Within r2SCAN meta-GGA, BaCu$_4$Se$_3$ [Cmcm] is found to have an energy of formation of -0.71 eV/atom.
A pair made of a Hf-for-Al substitution and a Hf-for-Al substitution in theta-alumina was studied in PBE0 (remark: the host may rearrange around Hf_Al–Hf_Al(-2)), where its binding energy (positive if they attract) (Hf_Al(-1) + Hf_Al(-1) → Hf_Al–Hf_Al(-2)) equals 0.74 eV.
LiTaF$_6$ (lithium hexafluorotantalate) [R$\bar{3}$] was studied in r2SCAN with HSE06 band edges (remark: only lower bounds), where its p type limit above valence band equals 1.11 eV and its n type limit below conduction band equals 0.45 eV.
Au$_7$Al [Fm$\bar{3}$m] was studied in r2SCAN+SOC, where its volume equals 17.1 Å³/atom.
Within r2SCAN+rVV10, amorphous H$_{49}$Si$_{51}$ (density 1.760 g/cm³) (remark: a learned potential made the glass) is found to have a harmonic heat capacity (100 K) of 0.364 J/(g K), a harmonic heat capacity (150 K) of 0.554 J/(g K), a harmonic heat capacity (200 K) of 0.726 J/(g K), a harmonic heat capacity (250 K) of 0.865 J/(g K), a harmonic heat capacity (300 K) of 0.975 J/(g K) and a harmonic heat capacity (400 K) of 1.13 J/(g K).
BaSrCuO$_3$ [Pmmm] (1 + 1 superlattice) was studied in MACE-MPA-0 (machine-learned potential), where its energy of formation equals -2.12 eV/atom.
A Ti vacancy in amorphous O$_{66.67}$Ti$_{33.33}$ (mean over sites) was studied in HSE06 hybrid DFT (remark: this method failed its lab check; a learned potential made the glass), where its transition level above valence band (-2/-3) equals 2.69 eV, its transition level below conduction band (-2/-3) equals 1.55 eV, its transition level above valence band (-3/-4) equals 1.49 eV, its transition level below conduction band (-3/-4) equals 2.75 eV, its transition level above valence band (-2/-4) equals 2.09 eV and its transition level below conduction band (-2/-4) equals 2.15 eV.
CaAl2Se4 [I422] was studied in r2SCAN meta-GGA (remark: doubtful), where its hole mass (harmonic mean over directions) equals 1.007 m_e.
ZrIrSi [P$\bar{6}$2m] was studied in r2SCAN meta-GGA, where its states at the Fermi level equals 0.46 per eV per atom.
Within r2SCAN meta-GGA, Cr$_4$CP$_2$ [P$\bar{6}$2m] is found to have a computed band gap of 0.00 eV.
calcium magnesium metasilicate diopside (on the r2SCAN+D4 structure) was studied in r2SCAN meta-GGA (remark: of the electrons alone, at long wavelengths), where its refractive index equals 1.69 and its birefringence equals 0.0372. Measurements on it find a refractive index of 1.683 (diopside, at 589 nm, mean over optical directions) and a size of the birefringence of 0.03 (diopside, at 589 nm).
Pb$_3$Hg$_2$S$_4$Se [I$\bar{4}$m2] (on the lattice of Cd3Hg2S4Se) was studied in HSE06 hybrid DFT, where its computed band gap equals 0.98 eV.
Within r2SCAN+rVV10, K$_2$TlGaBr$_4$ [P2/m] is found to have an energy of formation of -1.32 eV/atom.
Within r2SCAN meta-GGA, KCmMo$_2$O$_8$ [I$\bar{4}$] is found to have an energy of formation of -2.57 eV/atom.
Within r2SCAN meta-GGA, MgRh$_2$Al [P4/mmm] is found to have a mean Bader charge (Mg) of 1.59 e, a mean Bader charge (Rh) of -1.81 e and a mean Bader charge (Al) of 2.03 e.
PdSiF$_6$ [R$\bar{3}$] (at 300 K) was studied in r2SCAN meta-GGA, where its lattice thermal conductivity (a) equals 7.5 W/(m K), its lattice thermal conductivity (b) equals 7.5 W/(m K) and its lattice thermal conductivity (c) equals 9.5 W/(m K).
Within r2SCAN meta-GGA, Ba$_2$ZnIn$_3$Ga$_4$ [P$\bar{4}$m2] is found to have a field gradient Vzz (Ba) of 3.49 ×10²¹ V/m², a field gradient's asymmetry (Ba) of 0.50, a quadrupole coupling size (Ba) of 19.9 MHz, a highest NQR line (Ba) of 10.4 MHz, a field gradient Vzz (Zn) of -3.25 ×10²¹ V/m² and a field gradient's asymmetry (Zn) of 0.00.
Within HSE06 hybrid DFT, a (0001) slab of Ir$_2$CoAl$_4$ [R$\bar{3}$m] (13.3 Å film) (remark: doubtful: it includes the strain energy of another functional's geometry) is found to have a surface energy of 1.62 J/m2.
Within GFN1-xTB (tight binding), Ga2Al2BP5 [R3m] (remark: without LO-TO splitting) is found to have a top optical phonon of 641 cm-1.
Within DFT-LDA, RbKAu$_2$Se$_2$ [Amm2] is found to have a volume of 28.0 Å³/atom.
MgZr$_2$Au$_3$ [P4/mmm] was studied in r2SCAN meta-GGA, where its states at the Fermi level per eV per atom of its element (Zr 4d) equals 0.99 and its states at the Fermi level per eV per atom of its element (Au 5d) equals 0.098.
spinel trinickel tetrasulfide was studied in r2SCAN meta-GGA, where its magnon bandwidth equals 360 meV.
Within r2SCAN with HSE06 band edges, a vanadium-for-Li substitution in Cs$_3$LiTi$_7$O$_{16}$ [P1] (remark: further charges may be stable) is found to have a transition level above valence band (+4/+3) of 2.12 eV, a transition level below conduction band (+4/+3) of 2.44 eV, a transition level above valence band (+3/+2) of 2.58 eV, a transition level below conduction band (+3/+2) of 1.98 eV, a transition level above valence band (+2/+1) of 3.67 eV and a transition level below conduction band (+2/+1) of 0.88 eV.
Within r2SCAN+U, Ni2V2O7 [P21/c] (at 600 K) is found to have a lattice thermal conductivity of 4.2 W/(m K), an isotopically pure lattice thermal conductivity of 4.2 W/(m K), a lattice thermal conductivity in 100 nm grains of 3.1 W/(m K), a lattice thermal diffusivity of 1.3 mm²/s, an isochoric heat capacity of 3.31 MJ/(m³ K) and a heat capacity weighted anharmonic linewidth percent of frequency of 3.3.